Computed values

According to r2SCAN+D3(BJ), cubic TaTe2 (No. 205) has a unit cell volume (Z = 4) of 317.1 Å³ and a volume per atom of 26.42 Å³. At the r2SCAN level, tetragonal Mn2NF (No. 141) shows a unit cell volume (16 atoms) of 187.4 Å³ and a volume per atom of 11.71 Å³. According to SevenNet-0 (machine-learned potential), cubic Cu2Se (No. 224) has a unit cell volume of 146.1 Å³ and a number of atoms in the cell of 6. At the r2SCAN+U level, NiMn(TeO3)2 (P21/c) shows a unit cell volume of 249.2 Å³ and a number of atoms in the cell of 20. According to Stillinger-Weber (force field), hexagonal HgZnS2 (No. 186) has a unit-cell volume of 178.5 Å³ and a number of formula units Z of 2. At the r2SCAN level, monoclinic Mg3ZnO4 (No. 8) shows a cell volume of 188.8 Å³ and a number of formula units Z of 2. According to r2SCAN, CaIn2TiO6 (P21) has a volume of the unit cell (20 atoms) of 236.2 Å³. According to PBEsol, tetragonal V2PdAuNi8 (No. 115) has a unit cell volume (12 atoms) of 139.5 Å³.